According to DFT (r2SCAN), Zr3CN2 (Immm) has a unit cell volume (Z = 2) of 148.8 Å³.
According to GFN1-xTB (tight binding), Ga2AlP3 (Cc) has a unit-cell volume (24 atoms) of 530.5 Å³.
At the r2SCAN+SOC level, Rb3La3S3Te2Se (Cm) shows a conventional cell volume (Z = 2) of 833.5 Å³ and a volume per atom of 34.73 Å³.
At the DFT-PBEsol level, Zr2Ta2Ge3 (C2/m) shows a volume of the conventional unit cell (14 atoms) of 250.0 Å³ and a volume per atom of 17.86 Å³.